{"formula": "Ag3SbO3", "sg": "Cmc21, No. 36", "xc": "r2SCAN+rVV10", "atomic volume [Å3/atom]": 15.0}